Formula, Space group, Case, Functional, Remark, Result
Ti2ZrNbN4, "Pmm2, no. 25", -, HSE12+SOC, -, density of states within about 0.2 eV of the Fermi energy 0.318 states/eV per atom
MgZnO2, I41/amd, -1.5% biaxial strain in the (001) plane, WC, -, mean atomic volume 9.4 Å³ per atom
Dy2RbCl7, "Pnma, no. 62", -, r2SCAN+rVV10, -, ⟨V_Bader⟩(Rb) 27.9 Å^3; ⟨V_Bader⟩(Dy) 15.0 Å^3; ⟨V_Bader⟩(Cl) 30.5 Å^3
TiNiRhCu, Pmmm, -, DFT (r2SCAN), -, imaginary dielectric function ε_2 (interband only) at 3 eV 22; imaginary dielectric function ε_2 (interband only) at 5 eV 8.1
ordered Ba0.5Ca0.5AgP, "P-3m1, no. 164", -, DFT (r2SCAN), -, barium electric field gradient (V_zz) -4.05 ×10²¹ V/m²; (V_xx − V_yy)/V_zz at the Ba site 0.00; Ba NQCC (absolute value) 23.1 MHz; highest Ba NQR frequency 11.6 MHz; calcium electric field gradient (V_zz) 0.25 ×10²¹ V/m²; (V_xx − V_yy)/V_zz at the Ca site 0.00
ordered LiCaBr2.5Cl0.5, "P1, no. 1", -, DFT (PBEsol), -, average electronic part of the relative permittivity 3.334; long-wavelength refractive index n_∞ averaged over polarisation directions 1.826
Ta3Sn/α-Ga2O3 (11-20) stack, -, -, r2SCAN with HSE06 band edges, this method failed its lab check, φ_Bn 0.36 eV; φ_Bp 4.27 eV
Cd2SiO4, Fddd, -, DFT (r2SCAN), -, cadmium electric field gradient (V_zz) -13.0 ×10²¹ V/m²; (V_xx − V_yy)/V_zz at the Cd site 0.58; silicon electric field gradient (V_zz) 1.30 ×10²¹ V/m²; (V_xx − V_yy)/V_zz at the Si site 0.87; oxygen electric field gradient (V_zz) -4.45 ×10²¹ V/m²; (V_xx − V_yy)/V_zz at the O site 0.54
tetragonal inverse spinel SnMg2O4, -, -, DFT (r2SCAN), -, rms displacement of Mg along c at 298 K 0.071 Å; r.m.s. amplitude of thermal vibration of Mg transverse to the c-axis at T = 298 K 0.071 Å; rms displacement of Sn along c at 298 K 0.058 Å; r.m.s. amplitude of thermal vibration of Sn transverse to the c-axis at T = 298 K 0.057 Å; rms displacement of O along c at 298 K 0.070 Å; r.m.s. amplitude of thermal vibration of O transverse to the c-axis at T = 298 K 0.070 Å
ZnIrLa, "P-6m2, no. 187", +1.6% uniaxial strain along [1-100], PET-MAD-S 1.6 (machine-learned potential), -, mean atomic volume 21.7 Å³ per atom
molybdenite (MoS2), "P63/mmc, no. 194", C-for-S substitution complexed with an O-for-S substitution, hybrid DFT (HSE06), C_S–O_S(0) has its parts in two layers, defect magnetic moment μ in the q = 0 state 0 Bohr magnetons
Ga4AlP2As3, R3m, +1.5% biaxial strain in the (0001) plane, DFT (PBEsol), -, mean atomic volume 22.2 Å³ per atom
UAg2Y2S6, "C2/m, no. 12", -, DFT (r2SCAN), -, saturation magnetization 0.084 T
Cs3Mn2Cl7, I4/mmm, -, r2SCAN+U+rVV10, -, m_h* (ab plane) 7.8 m₀; hole effective mass along c 5.6 m₀
In3Co, "P42/mnm, no. 136", electrons in the conduction band, r2SCAN with spin–orbit coupling, "The undoped crystal's own electrons and holes change the coefficient by 10 μV/K or more up to 10²¹ per cm³ at 300 K, up to 10²¹ at 600 K and up to 10²¹ at 900 K, and the second set's often at heavier doping and lower temperature too. Those values hang on the overlap, and on giving electrons and holes the same relaxation time", thermopower S with 1e+18 carriers/cm³ at 600 K -21 μV K⁻¹; thermopower S with 1e+19 carriers/cm³ at 600 K -21 μV K⁻¹; thermopower S with 1e+20 carriers/cm³ at 600 K -21 μV K⁻¹; thermopower S with 1e+21 carriers/cm³ at 600 K -30 μV K⁻¹
GaSiO5B, "C2/c, no. 15", -, DFT (r2SCAN), -, crystallographic density D_x 2.85 g/cm^3; energy above the convex hull of competing phases 106 meV per atom; energy of cohesion 5.98 eV per atom
defect chalcopyrite Ga2HgSe4, -, -, r2SCAN+rVV10, -, electron effective mass m* 0.15 m₀
Cs2PbTe2O6, "R-3m, no. 166", -, DFT (r2SCAN), -, tellurium electric field gradient (V_zz) -38.7 ×10²¹ V/m²; (V_xx − V_yy)/V_zz at the Te site 0.00; oxygen electric field gradient (V_zz) 10.2 ×10²¹ V/m²; (V_xx − V_yy)/V_zz at the O site 0.04; O NQCC (absolute value) 6.32 MHz; highest O NQR frequency 1.90 MHz
Nb2Ba2O7, "C2/m, no. 12", holes in the valence band, HSE06 with spin–orbit coupling, -, thermopower S with 1e+18 carriers/cm³ at 600 K 764 μV K⁻¹; thermopower S with 1e+19 carriers/cm³ at 600 K 566 μV K⁻¹; thermopower S with 1e+20 carriers/cm³ at 600 K 368 μV K⁻¹; thermopower S with 1e+21 carriers/cm³ at 600 K 175 μV K⁻¹
CdPbF6, R-3, -, DFT (PBEsol), -, min. optical phonon freq. at Γ (imag. as negative) 92.39 cm^-1
zinc-blende CdTe, "F-43m, no. 216", Ga-for-Cd substitution complexed with an In-for-Cd substitution, hybrid DFT (HSE06), -, E_bind (energy released on pairing) for Ga_Cd^• + In_Cd^• ⇌ (Ga_Cd-In_Cd)^•• -0.31 eV; E_bind (energy released on pairing) for Ga_Cd^• + In_Cd^• + 2 e⁻ ⇌ (Ga_Cd-In_Cd)^× 0.02 eV
Ti3Mn2Ga6, Pmmn, -, DFT (r2SCAN), -, occupation n_4p per Ga atom 2.3; occupied Ga 4p band centre relative to E_F -3.47 eV
Zn4Au2Ca3, "C2/m, no. 12", -, DFT (r2SCAN), -, plasma frequency 5.57 eV; Fermi-surface rms average of v_F 6.84 ×10⁵ m/s; bulk resistivity × electron mean free path 11.8 ×10⁻¹⁶ Ω m²; smallest intraband plasma frequency 4.95 eV; largest intraband plasma frequency 6.16 eV; ρ × λ (best axis) 9.46 ×10⁻¹⁶ Ω m²
TaY2As3O, "Immm, no. 71", -, SevenNet-0 (machine-learned potential), -, Voigt–Reuss–Hill shear modulus 29.12 GPa; VRH Young's modulus 79.07 GPa; Poisson's ratio from the Hill-averaged bulk and shear moduli 0.358; v_L (polycrystal) 4.477 km/s; aggregate shear-wave velocity V_S 2.107 km/s; θ_D from elastic constants 253.2 K